In3AlN3As (Pm) was studied in SOGGA11, where its energy of formation equals 0.05 eV per atom.
Within r²SCAN+U, trigonal O9 Ti2 V4 (No. 165) (calculated at 300 K) is found to have a frequency below which heat is carried (50%) of 88 cm-1 and a frequency below which heat is carried (90%) of 219 cm-1.
Within r²SCAN+rVV10, amorphous Sn49In35Ge16 oxide (remark: a learned potential made the glass) is found to have a density of 6.46 g/cm³.
Na2LiHgF6 (P1) was studied in r2SCAN, where its electrons per atom (filled shells, Hg 5d) equals 9.5, its band centre from the valence band top (filled shells, Hg 5d) equals -5.12 eV, its electrons per atom (filled shells, F 2p) equals 5.7 and its band centre from the valence band top (filled shells, F 2p) equals -2.19 eV.